First-principles data

With DFT (r2SCAN), we obtain for Hf3Ti2Al4 [C2/m] (remark: metallic, and in good metals electrons carry most of the heat) a bulk over shear modulus of 1.54, a longitudinal sound speed of 5.41 km/s, a transverse sound speed of 3.19 km/s, a mean sound speed of 3.53 km/s, a Debye temperature of 400 K and a minimum lattice thermal conductivity of 0.95 W/(m K). With r²SCAN+U, we obtain for MnInZrF7 [Cmcm, #63] a bulk over shear modulus of 2.89, a longitudinal sound speed of 4.82 km/s, a transverse sound speed of 2.35 km/s, a mean sound speed of 2.64 km/s, a Debye temperature of 317 K and a minimum lattice thermal conductivity of 0.86 W/(m K). With r²SCAN+rVV10, we obtain for Ca5Bi3F [I4/mcm, #140] a bulk over shear modulus of 1.52, a longitudinal sound speed of 3.74 km/s, a transverse sound speed of 2.21 km/s, a mean sound speed of 2.45 km/s, a Debye temperature of 239 K and a minimum lattice thermal conductivity of 0.49 W/(m K). With DFT (r2SCAN), we obtain for Cr21Fe2C6 [Fm-3m, #225] (remark: metallic, and in good metals electrons carry most of the heat) a bulk over shear modulus of 1.69, a longitudinal sound speed of 7.67 km/s, a transverse sound speed of 4.41 km/s, a mean sound speed of 4.90 km/s, a Debye temperature of 673 K and a minimum lattice thermal conductivity of 2.0 W/(m K). With r²SCAN+rVV10, we obtain for SrLaAuTe2Se [Cmcm, #63] a bulk over shear modulus of 1.97, a longitudinal sound speed of 3.34 km/s, a transverse sound speed of 1.84 km/s, a mean sound speed of 2.05 km/s, a Debye temperature of 196 K and a minimum lattice thermal conductivity of 0.40 W/(m K). With r²SCAN+U, we obtain for GaVF3 [Pm-3m, #221] a bulk over shear modulus of 3.42, a longitudinal sound speed of 5.16 km/s, a transverse sound speed of 2.37 km/s, a mean sound speed of 2.67 km/s, a Debye temperature of 329 K and a minimum lattice thermal conductivity of 0.94 W/(m K). With DFT (r2SCAN), we obtain for beta-beryllium chloride a bulk over shear modulus of 1.13, a longitudinal sound speed of 3.30 km/s, a transverse sound speed of 2.11 km/s, a mean sound speed of 2.32 km/s, a Debye temperature of 246 K and a minimum lattice thermal conductivity of 0.53 W/(m K). Calculations on CuHPO3·2H2O [P2_12_12_1, #19] with DFT (r2SCAN) yield a bulk over shear modulus of 2.54, a longitudinal sound speed of 5.37 km/s, a transverse sound speed of 2.73 km/s, a mean sound speed of 3.05 km/s, a Debye temperature of 435 K and a minimum lattice thermal conductivity of 1.4 W/(m K). With r²SCAN+rVV10, we obtain for Rb3Mg2Cl7 [I4/mmm, #139] a bulk over shear modulus of 2.16, a longitudinal sound speed of 4.11 km/s, a transverse sound speed of 2.20 km/s, a mean sound speed of 2.45 km/s, a Debye temperature of 245 K and a minimum lattice thermal conductivity of 0.53 W/(m K). Calculations on WNi4Pt5 [P4/mmm] with DFT (r2SCAN) (remark: metallic, and in good metals electrons carry most of the heat) yield a bulk over shear modulus of 2.25, a longitudinal sound speed of 4.76 km/s, a transverse sound speed of 2.51 km/s, a mean sound speed of 2.81 km/s, a Debye temperature of 351 K and a minimum lattice thermal conductivity of 0.96 W/(m K). Calculations on Ba2Ag2Te3 [C2/m, #12] with r²SCAN+rVV10 yield a bulk over shear modulus of 2.18, a longitudinal sound speed of 3.12 km/s, a transverse sound speed of 1.67 km/s, a mean sound speed of 1.86 km/s, a Debye temperature of 173 K and a minimum lattice thermal conductivity of 0.35 W/(m K). With DFT (r2SCAN), we obtain for Zr4Rh3Pt [Pm, #6] (remark: metallic, and in good metals electrons carry most of the heat) a bulk over shear modulus of 4.00, a longitudinal sound speed of 4.70 km/s, a transverse sound speed of 2.03 km/s, a mean sound speed of 2.30 km/s, a Debye temperature of 259 K and a minimum lattice thermal conductivity of 0.70 W/(m K). Calculations on TaV2Rh [Ama2] with DFT (r2SCAN) (remark: metallic, and in good metals electrons carry most of the heat) yield a bulk over shear modulus of 2.08, a longitudinal sound speed of 5.90 km/s, a transverse sound speed of 3.19 km/s, a mean sound speed of 3.56 km/s, a Debye temperature of 434 K and a minimum lattice thermal conductivity of 1.1 W/(m K). Calculations on Ba3SrF8 [I4/mmm, #139] with DFT (r2SCAN) yield a bulk over shear modulus of 2.33, a longitudinal sound speed of 4.58 km/s, a transverse sound speed of 2.40 km/s, a mean sound speed of 2.68 km/s, a Debye temperature of 300 K and a minimum lattice thermal conductivity of 0.74 W/(m K). With DFT (r2SCAN), we obtain for CaAgSn [P-6m2, #187] (remark: metallic, and in good metals electrons carry most of the heat) a bulk over shear modulus of 1.58, a longitudinal sound speed of 4.01 km/s, a transverse sound speed of 2.35 km/s, a mean sound speed of 2.61 km/s, a Debye temperature of 267 K and a minimum lattice thermal conductivity of 0.57 W/(m K). With DFT (r2SCAN), we obtain for Li2AgGe [R-3m, #166] (remark: metallic, and in good metals electrons carry most of the heat) a bulk over shear modulus of 1.72, a longitudinal sound speed of 4.36 km/s, a transverse sound speed of 2.50 km/s, a mean sound speed of 2.77 km/s, a Debye temperature of 333 K and a minimum lattice thermal conductivity of 0.85 W/(m K). With DFT (r2SCAN), we obtain for TmVO4 [I41/a] a bulk over shear modulus of 2.45, a longitudinal sound speed of 6.11 km/s, a transverse sound speed of 3.14 km/s, a mean sound speed of 3.52 km/s, a Debye temperature of 466 K and a minimum lattice thermal conductivity of 1.4 W/(m K). With DFT (r2SCAN), we obtain for Ba2MgPt2Sn3 [Cm, #8] (remark: metallic, and in good metals electrons carry most of the heat) a bulk over shear modulus of 2.00, a longitudinal sound speed of 3.35 km/s, a transverse sound speed of 1.84 km/s, a mean sound speed of 2.05 km/s, a Debye temperature of 203 K and a minimum lattice thermal conductivity of 0.43 W/(m K). With DFT (r2SCAN), we obtain for VRuAu [P4/nmm, #129] (remark: metallic, and in good metals electrons carry most of the heat) a bulk over shear modulus of 2.85, a longitudinal sound speed of 4.70 km/s, a transverse sound speed of 2.30 km/s, a mean sound speed of 2.58 km/s, a Debye temperature of 313 K and a minimum lattice thermal conductivity of 0.86 W/(m K). With DFT (r2SCAN), we obtain for Zr6GeBi2 [P-62m] (remark: metallic, and in good metals electrons carry most of the heat) a bulk over shear modulus of 2.04, a longitudinal sound speed of 4.69 km/s, a transverse sound speed of 2.56 km/s, a mean sound speed of 2.85 km/s, a Debye temperature of 300 K and a minimum lattice thermal conductivity of 0.68 W/(m K). With DFT (r2SCAN), we obtain for Ti2ZnN [Cmcm, #63] (remark: metallic, and in good metals electrons carry most of the heat) a bulk over shear modulus of 1.48, a longitudinal sound speed of 7.36 km/s, a transverse sound speed of 4.39 km/s, a mean sound speed of 4.86 km/s, a Debye temperature of 622 K and a minimum lattice thermal conductivity of 1.7 W/(m K). Calculations on HfTa2Ga [Cmcm] with DFT (r2SCAN) (remark: metallic, and in good metals electrons carry most of the heat) yield a bulk over shear modulus of 2.88, a longitudinal sound speed of 4.13 km/s, a transverse sound speed of 2.01 km/s, a mean sound speed of 2.26 km/s, a Debye temperature of 254 K and a minimum lattice thermal conductivity of 0.65 W/(m K). With DFT (r2SCAN), we obtain for BaTiGe3O9 [P-6c2] a bulk over shear modulus of 2.22, a longitudinal sound speed of 6.17 km/s, a transverse sound speed of 3.27 km/s, a mean sound speed of 3.66 km/s, a Debye temperature of 445 K and a minimum lattice thermal conductivity of 1.2 W/(m K). With DFT (r2SCAN), we obtain for aluminum selenite [P6_3/m, #176] a bulk over shear modulus of 1.61, a longitudinal sound speed of 4.50 km/s, a transverse sound speed of 2.62 km/s, a mean sound speed of 2.91 km/s, a Debye temperature of 366 K and a minimum lattice thermal conductivity of 0.97 W/(m K). Calculations on MgAgAu4 [C2/m, #12] with DFT (r2SCAN) (remark: metallic, and in good metals electrons carry most of the heat) yield a bulk over shear modulus of 4.66, a longitudinal sound speed of 3.32 km/s, a transverse sound speed of 1.36 km/s, a mean sound speed of 1.53 km/s, a Debye temperature of 176 K and a minimum lattice thermal conductivity of 0.50 W/(m K). Calculations on ZnRhF6 [R-3] with DFT (r2SCAN) yield a bulk over shear modulus of 1.49, a longitudinal sound speed of 3.91 km/s, a transverse sound speed of 2.32 km/s, a mean sound speed of 2.57 km/s, a Debye temperature of 333 K and a minimum lattice thermal conductivity of 0.90 W/(m K). With DFT (r2SCAN), we obtain for La2Pd4AgZn3 [P-4m2] (remark: metallic, and in good metals electrons carry most of the heat) a bulk over shear modulus of 4.87, a longitudinal sound speed of 3.84 km/s, a transverse sound speed of 1.54 km/s, a mean sound speed of 1.75 km/s, a Debye temperature of 193 K and a minimum lattice thermal conductivity of 0.53 W/(m K). With DFT (r2SCAN), we obtain for TaVMo6 [P4/mmm, #123] (remark: metallic, and in good metals electrons carry most of the heat) a bulk over shear modulus of 2.34, a longitudinal sound speed of 6.11 km/s, a transverse sound speed of 3.19 km/s, a mean sound speed of 3.57 km/s, a Debye temperature of 426 K and a minimum lattice thermal conductivity of 1.1 W/(m K). With DFT (r2SCAN), we obtain for TmRuSi [Pnma, #62] (remark: metallic, and in good metals electrons carry most of the heat) a bulk over shear modulus of 2.45, a longitudinal sound speed of 4.89 km/s, a transverse sound speed of 2.51 km/s, a mean sound speed of 2.81 km/s, a Debye temperature of 324 K and a minimum lattice thermal conductivity of 0.83 W/(m K). With DFT (r2SCAN), we obtain for Mg3NiRh2Sn3 [P-62m, #189] (remark: metallic, and in good metals electrons carry most of the heat) a bulk over shear modulus of 2.32, a longitudinal sound speed of 4.74 km/s, a transverse sound speed of 2.48 km/s, a mean sound speed of 2.77 km/s, a Debye temperature of 317 K and a minimum lattice thermal conductivity of 0.80 W/(m K). With DFT (r2SCAN), we obtain for LuSb2O4Cl [P4/mmm, #123] a bulk over shear modulus of 1.78, a longitudinal sound speed of 4.66 km/s, a transverse sound speed of 2.64 km/s, a mean sound speed of 2.94 km/s, a Debye temperature of 352 K and a minimum lattice thermal conductivity of 0.90 W/(m K). With r²SCAN+rVV10, we obtain for rock salt rubidium iodide a bulk over shear modulus of 2.13, a longitudinal sound speed of 2.38 km/s, a transverse sound speed of 1.28 km/s, a mean sound speed of 1.43 km/s, a Debye temperature of 117 K and a minimum lattice thermal conductivity of 0.21 W/(m K). When RbI (Fm-3m) is measured, the longitudinal speed of sound is 2.231 km/s (NaCl structure, polycrystal, derived from elastic constants and density, VRH average), the transverse speed of sound is 1.179 km/s (NaCl structure, polycrystal, derived from elastic constants and density, VRH average) and the Debye temperature is 100.8 K (rock salt, from elastic constants).